First-principles data

Calculations on CrFe5Ni6 (C2/m, monoclinic) with PBEsol (remark: doubtful) yield a minimum nearest-neighbour distance of 2.426 Å. Calculations on Cd3Hg2S3Se2 (C2) with HSE06 yield a minimum nearest-neighbour distance of 2.550 Å.